Computed values

A neutral Si-on-Te antisite (next to 2 Cu and 2 Si) in Cu2SiTe3 (space group Cm) (30-atom supercell, referenced to the pure elements) was studied in HSE06 (remark: doubtful: it includes the strain energy of another functional's geometry), where its formation energy equals 1.8 eV. A neutral F self-interstitial in VAg3F8 (space group C222) (36-atom supercell, referenced to the pure elements) was studied in LDA (remark: doubtful: it includes the strain energy of another functional's geometry), where its formation energy equals -2.2 eV. A neutral In-on-Al antisite (site 2 of 3) in Al3GaIn3P7 (space group Cm) (42-atom supercell, referenced to the pure elements) was studied in LDA (remark: doubtful: it includes the strain energy of another functional's geometry), where its formation energy equals 0.6 eV. Within HSE06+D3(BJ), a neutral S-on-Se antisite (site 5 of 5) in Hf5S3Se5Te2 (space group P3m1) (45-atom supercell, referenced to the pure elements) (remark: doubtful: it includes the strain energy of another functional's geometry) is found to have a formation energy of -0.4 eV. A neutral Br-site vacancy in Sc7CBr12 (space group R3) (Wyckoff position 9b (0.19, 0.05, 0.14), in the Br-rich limit) was studied in r2SCAN+rVV10, where its formation energy equals 3.9 eV. A neutral Sc-site vacancy in Zn4FeSc (space group F-43m) (24-atom supercell, referenced to the pure elements) was studied in r2SCAN, where its formation energy equals 2.1 eV. Within HSE06, a neutral Fe-site vacancy in Al8Fe4Lu (space group I4/mmm) (26-atom supercell, referenced to the pure elements) (remark: doubtful: it includes the strain energy of another functional's geometry) is found to have a formation energy of 1.6 eV. A neutral O-site vacancy (site 2 of 3) in ordered Sn0.25Ge0.75O2 (space group C2/m) (36-atom supercell, referenced to the pure elements) was studied in LDA (remark: doubtful: it includes the strain energy of another functional's geometry), where its formation energy equals 4.4 eV.